{"formula": "Fe0.71Mo0.06B0.05P0.18 glass", "xc": "r2SCAN", "remark": "a learned potential made the glass", "vibrational entropy at 300 K [k_B per atom]": 3.31, "E_ZPE [meV atom⁻¹]": 42.1}